Calculated properties

In the lab, Eu (Im-3m) shows a bulk modulus of 8.3 GPa. According to r2SCAN, Eu (space group P6₃/mmc, hexagonal) has a bulk modulus of 17 GPa.
According to PBEsol, RhAs2 (space group P21/c) has a bulk modulus of 153 GPa.
At the r2SCAN level, Pt₅GeAs (space group P4/mmm, tetragonal) shows a bulk modulus of 202 GPa.
According to r2SCAN, TaZrW₂C₄ (space group P2/m, monoclinic) has a bulk modulus of 332 GPa.
At the PBEsol level, Li₂SrSnTe₂Se₂ (space group Fmm2, orthorhombic) shows a bulk modulus of 26 GPa.
According to r2SCAN, Hf₂Co₂Zn (space group Immm, orthorhombic) has a bulk modulus of 155 GPa.
According to r²SCAN+D4, hexagonal Sb₂Te has a bulk modulus of 33 GPa.
At the r2SCAN level, Ba₂SrAg₆ (space group P6/mmm, hexagonal) shows a bulk modulus of 38 GPa.
According to r2SCAN, Rb₂Tl₂PdO₆ (space group C2/m, monoclinic) has a bulk modulus of 73 GPa.
At the r2SCAN level, CuAgZnAl (space group P4mm, tetragonal) shows a bulk modulus of 116 GPa.
At the r²SCAN+rVV10 level, orthorhombic perovskite ZnGeO₃ shows a bulk modulus of 238 GPa.
At the r2SCAN level, delta-TaNi₃ shows a bulk modulus of 244 GPa.
As measured, NaBr (Fm-3m) has a bulk modulus of 19.9 GPa (NaCl structure, 298 K, adiabatic). According to PBE, rock-salt NaBr has a bulk modulus of 20 GPa.
According to r2SCAN, SrGa₂Al₆ (space group P4/mmm, tetragonal) has a bulk modulus of 70 GPa.
At the rigid-ion Morse (force field) level, Ba₂ZnO₃ (space group Cmc2₁, orthorhombic) (remark: doubtful) shows a bulk modulus of 56 GPa.
At the SevenNet-0 (machine-learned potential) level, Ta₃Ti₃WIr₅ (space group Cmm2, orthorhombic) (superlattice, 1/1 stacking) (remark: doubtful: it relaxed to a cell whose proportions differ from the given one's by over 8%) shows a bulk modulus of 217 GPa.
At the r²SCAN+rVV10 level, BaMg2P2 (space group P-3m1) shows a bulk modulus of 56 GPa.
At the r2SCAN level, LuAlO₃ (space group P6₃/mmc, hexagonal) shows a bulk modulus of 200 GPa.
At the HSE06 level, K₂InScS₄ (space group P-3m1, trigonal) shows a bulk modulus of 51 GPa.
At the PET-OMat-S (machine-learned potential) level, Ru₁₂Al₂Ge (space group I4/m, tetragonal) shows a bulk modulus of 250 GPa.
When ZnWO4 (P2/c) is measured, the bulk modulus is 145 GPa (wolframite). According to PBE, Reuss's bound, as under hydrostatic pressure, ZnWO₄ (space group P2/c, monoclinic) has a bulk modulus of 122 GPa.
According to r2SCAN, double perovskite Ca₂InSbO₆ has a bulk modulus of 158 GPa.
At the r²SCAN+rVV10 level, GaSCl (space group R3m, rhombohedral) shows a bulk modulus of 30 GPa.
According to PBEsol, Ni₇Zn (space group Fm-3m, cubic) has a bulk modulus of 215 GPa.
According to LDA, SnGeSe₂ (space group P4/mmm, tetragonal) has a bulk modulus of 63 GPa.
According to r2SCAN, Zr₉Cr₄Fe (space group P6₃/mmc, hexagonal) has a bulk modulus of 91 GPa.
At the r2SCAN level, RuPdPt2 (space group P4/mmm) shows a bulk modulus of 258 GPa.
According to MACE-MPA-0 (machine-learned potential), FeCo₂Sn₄ (space group I4/mmm, tetragonal) has a bulk modulus of 76 GPa.
According to optPBE-vdW, Rb₂Mg₂AsSb (space group P4mm, tetragonal) has a bulk modulus of 24 GPa.
At the r2SCAN level, TaMn2Pt3 (space group P4/mmm) shows a bulk modulus of 201 GPa.
At the r²SCAN+rVV10 level, C16H18O3 (space group P21) shows a bulk modulus of 15 GPa.
According to r2SCAN, MnPd5Cu4 (space group P4/mmm) has a bulk modulus of 167 GPa.